First-principles data

Sr2Sn (Pnma) by HSE06 with spin-orbit coupling => DOS effective mass of electrons in the n region 0.35 m_e, calculated excess of the smallest direct bandgap over the fundamental bandgap 0.00 eV
BiNbO4 (I41/a) by r2SCAN meta-GGA => high-frequency relative permittivity 5.83, ionic dielectric constant 40.3, index of refraction (n) 2.41, birefringence Δn 0.130, sub-gap reflectivity R 0.172, electronic part of the polarisability (αel) 11.8 Å³ per formula unit
C13H17NO3 (P-1) by r2SCAN+rVV10 => formation energy -0.29 eV atom⁻¹
Cs2CO3 (Pnma) by r2SCAN meta-GGA => formation energy -1.88 eV atom⁻¹; vs experiment: Cs2CO3 (P21/c): formation enthalpy = -1.933 eV/atom (298 K)
Ba3MgTa2O9 (P-3m1), mobile electrons by r2SCAN + spin-orbit coupling => (S²σ/τ)_max at room temperature subject to abs(S) ≥ 100 μV/K 6.5 ×10¹⁰ W/(m K² s)
Zr6Fe5Co (Immm) by r2SCAN meta-GGA => plasma frequency 3.40 eV, root mean square (RMS) electron velocity on the Fermi surface 3.99 ×10⁵ m/s, interconnect figure of merit ρλ 18.2 ×10⁻¹⁶ Ω m², minimum plasma energy ħω_p 3.34 eV, largest intraband plasma frequency 3.46 eV, ρ × λ (best axis) 17.0 ×10⁻¹⁶ Ω m²
GaZrSe (P4/nmm) by r2SCAN meta-GGA => B0 107 GPa
C19H16O2 (P-1) by r2SCAN+rVV10 => V/N 9.2 Å3/atom
FrHBr2 (C2/c) by r2SCAN+rVV10 => EFG tensor eigenvalue Vzz for Fr -6.70 ×10²¹ V/m², Fr quadrupolar asymmetry parameter ηQ 0.63, EFG tensor eigenvalue Vzz for H 0.43 ×10²¹ V/m², H quadrupolar asymmetry parameter ηQ 0.23, magnitude of e²qQ/h at the H site 0.030 MHz, highest H NQR frequency 0.024 MHz
Zr10IrSb5 (C2), neutral iridium-on-zirconium antisite (15-fold site), simulation box of 32 atoms by HSE06 hybrid DFT => DOS within ~0.4 eV of EF 0.555 states/eV per atom
NaPbBiSe3 (Imm2) by r2SCAN+rVV10 => formation energy -0.78 eV atom⁻¹
ScNbxTa1−xO4 (x = 0.5) (P2/c), random substitutional alloy by r2SCAN meta-GGA => mean nearest-neighbor Nb–O bond distance 2.01 Å, mean nearest-neighbor Ta–O bond distance 2.00 Å
Ag2AlS3 (Imm2) by r2SCAN meta-GGA => Im ε_inter at ħω = 0.5 eV 14, Im ε_inter at ħω = 0.75 eV 25, Im ε_inter at ħω = 1 eV 7.3, Im ε_inter at ħω = 1.25 eV 3.8, Im ε_inter at ħω = 1.5 eV 0.76, Im ε_inter at ħω = 2 eV 0.72
BaAgTeSe3 (P21/m) by r2SCAN+rVV10 => NN Te–Se separation 2.52 Å, NN Ag–Se separation 2.75 Å, NN Ba–Se separation 3.24 Å
GaAlSb2 (R3m), temperature: 300 by Boltzmann equation in PBEsol => directionally averaged lattice thermal conductivity κl at room temperature from the phonon BTE with PBEsol force constants 31.71 W/(m·K), phonon thermal conductivity κph in the direction where it is lowest, from the Boltzmann equation with the PBEsol functional at room temperature 30.03 W/(m·K), PBEsol-BTE phonon thermal conductivity anisotropy factor (maximum/minimum) at room temperature 1.08, PBEsol-BTE average phonon linewidth normalized by frequency at room temperature 0.47 %, relative contribution of phonon coherences to the lattice thermal conductivity at room temperature (BTE, PBEsol) 0.16 %
Na3TaSe4 (I-42m) by r2SCAN+D3(BJ)-ATM => formation energy -1.12 eV atom⁻¹
InOBr/TiNBr vdW heterojunction by HSE06 with r2SCAN's spin-orbit shift => calculated bandgap of the bottom layer 1.60 eV, calculated bandgap of the top layer 3.65 eV
Tl2Ga2S3Te (Pm) by DFT (PBEsol) => V/N 24.3 Å3/atom
MgBeTe2 (Pmn21), electrons by r2SCAN + spin-orbit coupling => thermopower at 600 K for a doping level of 1e+18 cm⁻³ -503 μV/K, thermopower at 600 K for a doping level of 1e+19 cm⁻³ -311 μV/K, thermopower at 600 K for a doping level of 1e+20 cm⁻³ -158 μV/K, thermopower at 600 K for a doping level of 1e+21 cm⁻³ -59 μV/K
Sc2Se3 (C2/m) by r2SCAN meta-GGA => per-axis rms displacement of Sc atoms from equilibrium at 0 K 0.048 Å, per-axis rms displacement of Se atoms from equilibrium at 0 K 0.042 Å
HfNi2Si2/Ge(110) contact by r2SCAN meta-GGA => specific interfacial energy 1.29 J m-2
BaNi2Cu3 (P6/mmm) by DFT (PBEsol) => (ρλ)_ab 15.00 10⁻¹⁶ Ω m², ρ0 × λ (∥ c) 15.50 10⁻¹⁶ Ω m², isotropic Poisson ratio (VRH) 0.315, polycrystalline longitudinal sound velocity 4.445 km s⁻¹, transverse acoustic velocity vT in polycrystalline form 2.308 km s⁻¹, θD from elastic constants 310.8 K
La2FeCuN (P4/mmm) by r2SCAN meta-GGA => magnetization M 0.00 Bohr magnetons per atom
NiPtTe4 (P2/m) by r2SCAN+rVV10 => intensity reflection coefficient at 450 nm 59 %, intensity reflection coefficient at 550 nm 65 %, intensity reflection coefficient at 633 nm 68 %, intensity reflection coefficient at 650 nm 67 %
Mg4IrPtAl2 (P-6m2), at p = 6 GPa by r2SCAN meta-GGA (remark: doubtful: two programs disagree under PBEsol) => n at 193 nm 1.322
AgBIF4 (C2/m) by r2SCAN+rVV10 shifted to the HSE06 gap => calculated onset energy in excess of the band gap Eg 0.51 eV, energy at which direct absorption first reaches 10 per micrometre 1.37 eV, limiting efficiency of a 0.5-micrometre-thick solar cell based on the direct absorption spectrum 17.4 %
CuSb2F8 (C2/m) by r2SCAN+U+rVV10 => modulus of the Cu atomic spin moment with SO coupling 0.78 μ_B
NaPb2IO6 (P21/c), (10-1)-oriented surface, outermost layer O, subsurface O and O, from the bulk band edges by r2SCAN meta-GGA => surface IP 5.97 eV
La2Si3O9 (P63/m), mobile electrons by HSE06 + spin-orbit coupling => (PF/τ)_max (300 K) 3.3 ×10¹⁰ W/(m K² s), (PF/τ)_max (600 K) 6.0 ×10¹⁰ W/(m K² s), (PF/τ)_max (900 K) 6.0 ×10¹⁰ W/(m K² s)
stannite Ag2CdGeSe4 (I-42m) by r2SCAN+rVV10 => V/N 26.0 Å3/atom
AmMoO5 (P21/c) by r2SCAN meta-GGA => magnetization M 0.71 Bohr magnetons per atom
Nb3Te (Pm-3n) by r2SCAN meta-GGA => zero-point volume expansion 0.32 % of volume, average atomic volume at room temperature 18.44 Å3/atom, density ρ at room temperature 9.15 g/cm3, static bulk modulus 175 GPa, bulk modulus (0 K) 173 GPa, bulk modulus (300 K) 170 GPa